{"formula": "tetragonal Fe₄GeMn₂Si", "sg": "P4/mmm", "xc": "r2SCAN", "remark": "doubtful: it relaxed to a cell whose proportions differ from the given one's by over 8%", "cell volume V [Å³]": 93.42, "number of atoms in the cell": 8, "volume per atom [Å³]": 11.68}
{"formula": "orthorhombic CoMgS₂", "sg": "Pmn2₁", "xc": "r²SCAN+rVV10", "unit-cell volume (80 atoms) [Å³]": 1402}
{"formula": "monoclinic Cd₆MgMnS₄Se₄", "sg": "P2/m", "xc": "PBEsol", "volume of the unit cell [Å³]": 325.9, "number of atoms in the cell": 16}
{"formula": "trigonal OSn₂", "sg": "P3̄m1", "xc": "r2SCAN", "volume of the unit cell [Å³]": 59.00, "number of atoms in the cell": 3}
{"formula": "rhombohedral protactinium(V) fluoride", "sg": "R32", "xc": "r2SCAN", "unit cell volume (hexagonal axes) [Å³]": 1114, "number of formula units Z": 9}
{"formula": "orthorhombic C₃Sr₂", "sg": "Pnnm", "xc": "PBEsol", "unit-cell volume [Å³]": 195.4, "number of formula units Z": 2}
{"formula": "tetragonal CoNi₁₀Rh", "sg": "I4/mmm", "xc": "PBEsol", "cell volume V [Å³]": 257.1, "number of formula units Z": 2, "volume per atom [Å³]": 10.71}
{"formula": "trigonal CdSeTeZn", "sg": "P3m1", "xc": "PET-OMAD-S (machine-learned potential)", "unit cell volume [Å³]": 112.2, "number of atoms in the cell": 4}